DFT results

| Formula | System | Theory | Remark | Result |
|---|---|---|---|---|
| zircon (ZrSiO4) | vacancy–H defect pair (V(Si)–H(i)) | PBE0 | the host may rearrange around v_Si–H_i(0); the host may rearrange around v_Si(-1); v_Si can rearrange into a lower defect | binding energy Eb (V(Si)[−] + H(i)[+] -> (V(Si)-H(i))[0], > 0 is attractive) 2.46 eV |
| beta-gallium sesquioxide | In–Li defect pair (In(Ga)–Li(Ga)) | DFT-HSE06 | the host may rearrange around In_Ga–Li_Ga(+1) | binding energy Eb (In(Ga)[0] + Li(Ga)[+] -> (In(Ga)-Li(Ga))[+], > 0 is attractive) -0.05 eV |